Simulation summary

formula & symmetry & method & result \\
\hline
ScInO3 & R3c & DFT-PBE & unit cell volume (hexagonal axes) 378.9 Å³; number of atoms in the cell 30 \\
AlB4P4Sb & I-4 & DFT (LDA) & unit cell volume (Z = 2) 278.1 Å³ \\
ZnTiO3 & No. 2 & HISS & unit cell volume 141.4 Å³; number of formula units Z 2 \\
NiCrO4 & No. 63 & MACE-MPA-0 (machine-learned potential) & unit cell volume 294.4 Å³; number of formula units Z 4 \\
HoAu2 & No. 139 & revPBE & unit cell volume (Z = 2) 128.6 Å³; volume per atom 21.43 Å³ \\
LaYGaIn & F-43m & DFT-r2SCAN & unit cell volume (16 atoms) 429.4 Å³ \\
SiC & No. 8 & DFT-PBE & unit cell volume 127.3 Å³; number of atoms in the cell 12; volume per atom 10.61 Å³ \\
SrIn5 & No. 191 & DFT-HSE06 & unit cell volume (Z = 1) 167.8 Å³ \\
Rb3Tl3CoF8 & No. 166 & r2SCAN+U & unit cell volume (hexagonal axes) 975.6 Å³; number of formula units Z 3 \\
Ir2PtBe4 & No. 139 & r2SCAN+rVV10 & unit cell volume (Z = 2) 147.0 Å³ \\
ordered Mg0.4Zn0.6O & No. 44 & DFT-PBEsol & unit cell volume 236.9 Å³; number of atoms in the cell 20 \\
Sc2Si3N4O3 & No. 113 & MACE-MPA-0 (machine-learned potential) & unit cell volume 273.7 Å³; number of atoms in the cell 24; volume per atom 11.41 Å³ \\
LaPt2Ag3 & No. 191 & DFT-r2SCAN & unit cell volume (Z = 1) 119.4 Å³ \\
WMo7 & No. 166 & DFT-r2SCAN & unit cell volume (hexagonal axes) 752.6 Å³; number of formula units Z 6 \\
BaNbO2S & No. 123 & DFT (LDA) & unit cell volume (Z = 1) 81.59 Å³ \\
Y2MgAl & No. 225 & DFT-r2SCAN & unit cell volume (16 atoms) 400.2 Å³; volume per atom 25.01 Å³ \\